Computed values

formula; symmetry; functional; result
CdAlSbS; R3m; r²SCAN+rVV10; "electron density of states mass 0.17 m_e; effective density of conduction states at 300 K 1.8e+18 per cm³; distance to the next conduction band 1.94 eV; hole mass 0.44 m_e; hole density of states mass 1.0 m_e; effective density of valence states at 300 K 2.7e+19 per cm³"
KSn3As3; Pnma; r²SCAN+rVV10; "electron density of states mass 0.60 m_e; effective density of conduction states at 300 K 1.2e+19 per cm³; distance to the next conduction band 0.00 eV; hole mass 0.46 m_e; hole density of states mass 0.81 m_e; effective density of valence states at 300 K 1.8e+19 per cm³"
Mn4Te3Se; P-6m2; r²SCAN; "electron density of states mass 3.7 m_e; effective density of conduction states at 300 K 1.8e+20 per cm³; distance to the next conduction band of its spin 0.03 eV; hole mass 0.31 m_e; hole density of states mass 0.69 m_e; effective density of valence states at 300 K 1.4e+19 per cm³"
CsSr2PaO5; Immm; r²SCAN; "electron density of states mass 16 m_e; effective density of conduction states at 300 K 1.5e+21 per cm³; distance to the next conduction band 0.30 eV; hole mass 10 m_e; hole density of states mass 12 m_e; effective density of valence states at 300 K 1.1e+21 per cm³"
rhombohedral PbNb2O6; R3m; r²SCAN; "electron density of states mass 16 m_e; effective density of conduction states at 300 K 1.6e+21 per cm³; distance to the next conduction band 0.27 eV; hole mass 2.5 m_e; hole density of states mass 10 m_e; effective density of valence states at 300 K 8.2e+20 per cm³"
PN4H8I; P4/nbm; r²SCAN+rVV10; "electron density of states mass 0.41 m_e; effective density of conduction states at 300 K 6.7e+18 per cm³; distance to the next conduction band 1.22 eV; hole mass 1.7 m_e; hole density of states mass 2.8 m_e; effective density of valence states at 300 K 1.2e+20 per cm³"
Rb3AuBr6; Immm; r²SCAN+rVV10; "electron density of states mass 2.6 m_e; effective density of conduction states at 300 K 1e+20 per cm³; distance to the next conduction band 3.33 eV; hole mass 3.5 m_e; hole density of states mass 3.5 m_e; effective density of valence states at 300 K 1.7e+20 per cm³"
Na2Cr2SnS6; C2/m; r²SCAN; "electron density of states mass 3.3 m_e; effective density of conduction states at 300 K 1.5e+20 per cm³; distance to the next conduction band of its spin 0.00 eV; hole mass 2.7 m_e; hole density of states mass 5.1 m_e; effective density of valence states at 300 K 2.9e+20 per cm³"
K3YIn2O6; C2/m; r²SCAN; "electron density of states mass 0.37 m_e; effective density of conduction states at 300 K 5.7e+18 per cm³; distance to the next conduction band 2.91 eV; hole mass 4.0 m_e; hole density of states mass 6.3 m_e; effective density of valence states at 300 K 3.9e+20 per cm³"
Ce3CuSnS7; P6_3; r²SCAN; "electron density of states mass 7.0 m_e; effective density of conduction states at 300 K 4.6e+20 per cm³; distance to the next conduction band of its spin 0.00 eV; distance to the conduction bottom of the other spin 0.26 eV; hole density of states mass 34 m_e; effective density of valence states at 300 K 4.9e+21 per cm³"
C24H35I2NO5; P1; r²SCAN+rVV10; "electron density of states mass 12 m_e; effective density of conduction states at 300 K 1e+21 per cm³; distance to the next conduction band 0.05 eV; hole mass 36 m_e; hole density of states mass 11 m_e; effective density of valence states at 300 K 8.6e+20 per cm³"
RbNbCl6; R-3; r²SCAN+rVV10; "electron density of states mass 7.3 m_e; effective density of conduction states at 300 K 5e+20 per cm³; distance to the next conduction band 0.05 eV; hole mass 5.3 m_e; hole density of states mass 16 m_e; effective density of valence states at 300 K 1.6e+21 per cm³"
C14H18Cl2N2; C2; r²SCAN+rVV10; "electron density of states mass 3.8 m_e; effective density of conduction states at 300 K 1.8e+20 per cm³; distance to the next conduction band 0.14 eV; hole mass 5.1 m_e; hole density of states mass 6.6 m_e; effective density of valence states at 300 K 4.3e+20 per cm³"
Gd2Zn(SO4)2(TeO3)2; P-1; r²SCAN; "electron density of states mass 23 m_e; effective density of conduction states at 300 K 2.8e+21 per cm³; distance to the next conduction band of its spin 0.00 eV; distance to the conduction bottom of the other spin 0.19 eV; hole mass 5.3 m_e; hole density of states mass 5.7 m_e"
Cs2Ag2MgBr6; R-3m; r²SCAN+rVV10; "electron density of states mass 0.29 m_e; effective density of conduction states at 300 K 4e+18 per cm³; distance to the next conduction band 1.56 eV; hole mass 2.2 m_e; hole density of states mass 7.2 m_e; effective density of valence states at 300 K 4.8e+20 per cm³"
C6H16Cl2N2; P2_1/c; r²SCAN+rVV10; "electron density of states mass 1.9 m_e; effective density of conduction states at 300 K 6.7e+19 per cm³; distance to the next conduction band 0.00 eV; hole mass 3.7 m_e; hole density of states mass 6.4 m_e; effective density of valence states at 300 K 4e+20 per cm³"